DFT results

Compound  Symmetry  System  Functional  Remark  Result
Zr₃Sc₇  C2/m  -  DFT (r2SCAN)  -  free-carrier plasma frequency 1.91 eV; root-mean-square Fermi velocity 1.73 ×10⁵ m/s; resistivity–mean free path product (ρλ) 26.2 ×10⁻¹⁶ Ω m²; lowest plasma frequency ω_p 1.52 eV; maximum Drude plasma frequency 2.16 eV; resistivity–mean free path product along the best axis 20.1 ×10⁻¹⁶ Ω m²
NaCl-type neptunium monophosphide  -  tantalum replacing neptunium (Ta_Np), site fraction 1/16  DFT-LDA  -  density of states within about 0.4 eV of the Fermi energy 2.866 states/eV per atom; DOS spin polarization near E_F 79.25 %; net magnetic moment of the simulation cell (spin only) 51.43 Bohr magnetons; largest local spin magnetic moment μ_spin 3.033 Bohr magnetons
Ir₂HfSi₂  I4/mmm  -  MACE-MPA-0 (machine-learned potential)  -  average volume per atom 15.5 Å3/atom
HfTa2Nb2C5  C2/m  (100) surface, 10.6 Å film  MACE-MPA-0 (machine-learned potential)  -  surface energy per unit area 2.33 J/m²
GaPtLaSi  Cmcm  -  DFT (r2SCAN)  -  calculated energy band gap 0.00 eV
Al₆Sr₂O₁₁  Pnnm  -  DFT (r2SCAN)  -  electron Fröhlich coupling constant 2.79; polaron binding energy for electrons 165 meV; effective mass of the electron polaron 0.78 m₀; mean LO phonon frequency ω_LO 57 meV
AuCsCl₂  P6₃/mmc  -  r2SCAN+rVV10  -  energy above the convex hull 167 meV/atom; cohesion energy 3.05 eV atom⁻¹; density ρ 3.52 g cm⁻³; formation energy per atom including spin-orbit coupling -1.227 eV atom⁻¹
HgAl2O4  P21/c  -  r2SCAN+rVV10  -  formation energy from the elements -2.53 eV atom⁻¹
LiGaSe₂O₈  C2/m  -  DFT (r2SCAN)  -  principal EFG component V_zz at the Li site -0.171 ×10²¹ V/m²; electric field gradient asymmetry η at the lithium nucleus 0.07; magnitude of the Li quadrupole coupling constant 0.165 MHz; highest zero-field quadrupole resonance frequency of the Li nuclei 0.083 MHz; principal EFG component V_zz at the Ga site -3.43 ×10²¹ V/m²; electric field gradient asymmetry η at the gallium nucleus 0.35
Sc₂ZnTe₄ spinel  -  -  r2SCAN+rVV10  -  3d-projected local density of states at the Fermi level per eV per zinc atom 0.001; 3d-projected local density of states at the Fermi level per eV per scandium atom 0.023; 5s-projected local density of states at the Fermi level per eV per tellurium atom 0.00; 5p-projected local density of states at the Fermi level per eV per tellurium atom 0.041
PtMn₃Fe₂  P3̄m1  (0001) plane strained biaxially by -3.6%  DFT (PBEsol)  -  strain perpendicular to the (0001) plane 2.808 %
GaBiCaB₂O₇  Cmm2  -  DFT (r2SCAN)  -  square of the largest thickness-shear coupling factor k 3.9 %; maximum e_31,f 0.95 C m⁻²; energy-harvesting figure of merit FOM_max 4.0 GPa
Fe₃MnZr₂  R3̄m  -  r2SCAN+SOC  -  magnetic anisotropy constant K 0.48 MJ/m³; MAE 0.068 meV per magnetic atom; magnetocrystalline anisotropy field μ₀H_A 1.3 T; magnetic hardness parameter 0.85; theoretical limit of the magnetic energy product (BH)_max 165 kJ/m³; spin magnetisation 0.91 T
Cs₂SbHCl₆  Cm  -  r2SCAN+rVV10  -  centre of gravity of the occupied H 1s states with respect to the top of the valence band -6.19 eV; electron occupation of the 3p subshell per chlorine atom 5.5; centre of gravity of the occupied Cl 3p states with respect to the top of the valence band -2.38 eV
lithium arsenide  P6₃/mmc  mobile electrons  r2SCAN+SOC  The undoped crystal's own electrons and holes change the coefficient by 10 μV/K or more up to 10¹⁸ per cm³ at 900 K, and the second set's often at heavier doping and lower temperature too. Those values hang on the gap, and on giving electrons and holes the same relaxation time. r2SCAN usually makes a gap too narrow. HSE06 gives these bands a gap of 1.08 eV  Seebeck coefficient (1e+18 cm⁻³ doping, 300 K) -402 uV/K; Seebeck coefficient (1e+19 cm⁻³ doping, 300 K) -211 uV/K; Seebeck coefficient (1e+20 cm⁻³ doping, 300 K) -68 uV/K
antiferrodistortive strontium titanate  -  interstitial hydrogen atom (Hᵢ), at the defect's most favorable μ limit  r2SCAN with HSE06 band edges  By its imaginary polar vibration the perfect crystal would distort at 0 K, and these numbers are for the undistorted form  E_form at the VBM (q = +1) -1.23 eV; E_form at the VBM (q = 0) 2.15 eV
Al₂ZrHf₂  P4/mbm  -  DFT (r2SCAN)  -  principal EFG component V_zz at the Hf site -21.8 ×10²¹ V/m²; electric field gradient asymmetry η at the hafnium nucleus 0.13; magnitude of the Hf quadrupole coupling constant 1778 MHz; highest zero-field quadrupole resonance frequency of the Hf nuclei 380 MHz; principal EFG component V_zz at the Zr site 3.05 ×10²¹ V/m²; electric field gradient asymmetry η at the zirconium nucleus 0.00
vanadium(III) bromide  P1̄  300 K  r2SCAN+U+rVV10  -  median phonon mean free path for heat conduction 17 nm; median group speed of heat-conducting phonon modes 1.7 km/s; κ-weighted median phonon relaxation time 8.9 ps
Nb2NiS4  Pnnm  -  DFT (r2SCAN)  metallic, and in good metals electrons carry most of the heat  ratio of bulk to shear moduli (K/G) 1.51; longitudinal acoustic velocity 6.11 km/s; transverse acoustic velocity 3.62 km/s; average sound velocity 4.01 km/s; θ_Debye 468 K; glass limit of κ_lat 1.1 W/m-K
Li2AlGaI8  C2  -0.75% uniaxial strain along [001]  DFT (r2SCAN)  -  minimum optical phonon frequency ω_min at the Γ point (imaginary modes negative) 23.81 cm⁻¹; average ε_∞ 3.350; long-wavelength index of refraction (isotropic average) 1.830
CsLi2(OH)3  P21/m  -  DFT (r2SCAN)  -  square root of the a-axis mean-square displacement of O at 298 K 0.141 Å; r.m.s. amplitude of vibration of oxygen parallel to the b axis at 298 K 0.120 Å; u_rms of O along c at 298 K 0.148 Å; square root of the a-axis mean-square displacement of H at 298 K 0.175 Å; r.m.s. amplitude of vibration of hydrogen parallel to the b axis at 298 K 0.199 Å; u_rms of H along c at 298 K 0.181 Å
MgPbSi₂O₆  C2/c  -  DFT (r2SCAN)  -  calculated energy band gap 4.39 eV
Sc₃GeN₂  P6₃/mmc  -  DFT (r2SCAN)  -  formation energy from the elements -1.70 eV atom⁻¹
ErAgSn  P-62m  -  DFT (r2SCAN)  -  electron occupation of the 5p subshell per tin atom 3.3; occupied Sn 5p band center relative to the Fermi level -2.66 eV
NbYN₂  P6₃/mmc  temperature: 300, mass of: N, mass: 28.0  Boltzmann equation in r2SCAN, with N's mass set to 28  without scattering by electrons  orientation-averaged phonon thermal conductivity at 300 K from the Boltzmann transport equation using r²SCAN and a modified mass for one element 37.10 W/m-K; largest eigenvalue of κ_lat (r2SCAN, phonon BTE, T = 300 K, one element's mass altered) 39.07 W/m-K; smallest principal component of the lattice thermal conductivity tensor at 300 K from the Boltzmann transport equation with r²SCAN and a modified mass for one element 33.16 W/m-K; κ_L,max/κ_L,min at 300 K (r²SCAN, BTE, mass of one element modified) 1.18; κ_lat (avg., isotopically pure, 300 K, r2SCAN-BTE, mass of one element modified) 37.13 W/m-K; a-axis lattice thermal conductivity κ_lat at 300 K with mass substitution on one element (r2SCAN, phonon BTE) 39.07 W/m-K
Ba3AuGa  Fmmm  -  DFT (r2SCAN)  -  free-carrier plasma frequency 2.63 eV; root-mean-square Fermi velocity 3.37 ×10⁵ m/s; resistivity–mean free path product (ρλ) 25.8 ×10⁻¹⁶ Ω m²; lowest plasma frequency ω_p 1.71 eV; maximum Drude plasma frequency 3.39 eV; resistivity–mean free path product along the best axis 15.9 ×10⁻¹⁶ Ω m²
ZrRb₂ClBr₅  I4mm  sulfur replacing chlorine (S_Cl), site fraction 1/4  DFT-LDA  doubtful: the cell's symmetry or starting geometry may have kept it from a lower structure  calculated largest gap near E_F 2.083 eV; calculated occupied-unoccupied gap 0.000 eV
Ti₃La₆O₅Se₉(100) slab  C2/m  top layer Se, then Se and La and, on the other side, top layer LaSe₂, then La  DFT (r2SCAN)  -  surface energy γ̄ (mean of top and bottom surfaces) 0.76 J/m²; tensile surface stress averaged over both faces and all in-plane directions 0.1 N/m
Cu₂SrBaSe₂F₂  P4mm  -  r2SCAN shifted to the HSE06 gap  -  refractive index extrapolated to infinite wavelength 2.32; ε_∞ 5.36; RI at 589 nm 2.47; long-wavelength Δn 0.143; optical birefringence at 589 nm 0.218; optical absorption edge at 1 μm⁻¹ (direct transitions only) 2.58 eV
TiIr2  Cmmm  (100) surface, 7.7 Å film  DFT-LDA  -  density of states within about 0.2 eV of the Fermi energy 0.872 states/eV per atom
Zn₄AuTa  P6/mmm  -  DFT (PBEsol)  doubtful  basal-plane Drude plasma energy ħω_p 4.381 eV
barium nitride hydride  R3̄m  carbon replacing nitrogen (C_N)  r2SCAN with HSE06 band edges  -  unpaired-spin count for q = +2 1; unpaired-spin count for q = +1 2; unpaired-spin count for q = 0 1